[GFN1-xTB (tight binding)] Pb6SSeTe4 (space group #8), -3% biaxial strain in the (100) plane: strain energy = 26.15 meV per atom, average in-plane normal stress (+ tensile, − compressive) = -3.246 GPa
[EAM (force field)] MgZr6Al (space group #38): isotropic aggregate V_S = 2.209 km s⁻¹, Θ_D (elastic) = 262.8 K
[r2SCAN+rVV10] CsRhTe2 (space group R-3m): ab-plane effective electron mass = 0.22 mₑ, effective mass of electrons along the crystallographic c axis = 0.47 mₑ
[r2SCAN with the coupling to phonons] Ti2MoCu (space group P4/mmm), spin-orbit: if heavy: r2SCAN electronic specific heat coefficient γ, including any spin-orbit correction = 14.23 mJ/(mol K²)
[r2SCAN+D3(BJ)-ATM] AgBiS (space group #1): formation energy from the elements = -0.1 eV atom⁻¹
[r2SCAN] Sr6RhRu2O12 (space group #12): first-neighbor distance r(Ru–O) = 1.92 Å, first-neighbor distance r(Rh–O) = 1.98 Å, first-neighbor distance r(Sr–O) = 2.41 Å
[r2SCAN] TiGe2O6 (space group C2/c): vibrational frequency with the highest IR intensity = 672 cm-1, integrated molar absorption coefficient of the strongest IR band = 1770 km/mol, total infrared intensity = 9156 km/mol, highest longitudinal-optic (LO) polar mode frequency = 995 cm-1
[r2SCAN] Zr2TiAg2 (space group #65): Zr-site V_zz = -2.31 ×10²¹ V/m², electric field gradient asymmetry η at the zirconium nucleus = 0.39, Zr quadrupolar coupling magnitude = 9.83 MHz, highest zero-field quadrupole resonance frequency of the Zr nuclei = 2.86 MHz, Ti-site V_zz = -0.37 ×10²¹ V/m², electric field gradient asymmetry η at the titanium nucleus = 0.61
[r2SCAN+rVV10 with HSE06 band edges] Hg2As3Br (space group C2/c), Se on Br's site: E_ZPL (electron capture, initial charge 0) = 1.19 eV, structural relaxation energy after a defect of charge 0 captures an electron = 0.15 eV, mean phonon energy of the q → q − 1 electron-capture transition with q = 0 = 12 meV, lower bound on the electron–phonon coupling strength (Huang–Rhys S) for electron capture at defect charge 0 = 13.0, classical ΔE_b for nonradiative electron capture at charge 0 = 1.74 eV, vertical emission energy for radiative electron capture by the 0 state = 1.03 eV
[r2SCAN] La2Rh4Ge3Bi (space group #115): abs. cross section per particle volume (small sphere in water, 400–700 nm) = 19 μm²/μm³, abs. cross section per particle volume (small sphere in water, 700–1350 nm) = 5.6 μm²/μm³
[r2SCAN+rVV10] I-42d ZnSiAs2(110) on I-42d ZnGeAs2(110) (remark: not checked against measurements): valence band offset E_v(ZnSiAs2) − E_v(ZnGeAs2) = -0.23 eV, conduction band offset E_c(ZnSiAs2) − E_c(ZnGeAs2) = 0.50 eV
[rSCAN] Ba2YInAg2S2Se4 (space group #12) (remark: doubtful: it includes the strain energy of another functional's geometry): enthalpy of mixing ΔH_mix from the Cmcm end members BaYAgSSe2 and BaInAgSSe2 = 1.249 meV per atom